Simulation summary

Q: What does r²SCAN give for AuPd<sub>2</sub> in I4/mmm, no. 139?
A: The imaginary part of the interband dielectric function at 0.5 eV is 77, the imaginary part of the interband dielectric function at 0.75 eV is 53, the imaginary part of the interband dielectric function at 1 eV is 40, the imaginary part of the interband dielectric function at 1.25 eV is 31, the imaginary part of the interband dielectric function at 1.5 eV is 24 and the imaginary part of the interband dielectric function at 2 eV is 17.

Q: What does PBEsol+SOC give for Cl<sub>6</sub>CsIrMg in P312, no. 149?
A: The calculated lowest direct band-gap energy E<sub>dir</sub> is 2.074 eV.

Task: estimate the r²SCAN result for Hg<sub>3</sub>Zr in Pm-3m, no. 221.
Answer: relative increase in electrical resistivity with temperature at 300 K 0.34 % per K, 77 K resistivity 8.5 μΩ cm, ρ<sub>wire</sub> (8 nm, 300 K, best of three axes) 50 μΩ cm, electronic mean free path λ at T = 300 K weighted by contribution to the current 3.4 nm, Drude lifetime τ<sub>D</sub> at T = 300 K 5.7 fs and Wiedemann–Franz electronic thermal conductivity at 300 K 19 W/m·K

Q: What does r²SCAN give for AsAu<sub>3</sub>Ba<sub>2</sub>Sn<sub>4</sub> in P-4m2, no. 115?
A: The G is 21.9 GPa, the Young modulus is 58.7 GPa, the Poisson's ratio ν is 0.34, the density is 8.80 g/cm3, the bulk modulus is 62.0 GPa and the universal anisotropy index A^U is 0.20.